{"compound": "Ag1 Co1 O3", "space_group": "No. 2", "method": "r2SCAN+U shifted to the HSE06 gap", "refractive index at 589 nm (at 51° from a)": 3.11, "refractive index at 589 nm (at 12° from b)": 3.97, "refractive index at 589 nm (at 43° from a)": 4.17}